DFT results

ordered Mg$_{0.5}$Zn$_{0.5}$O [No. 156] by DFT-r2SCAN => ε(0) 11.0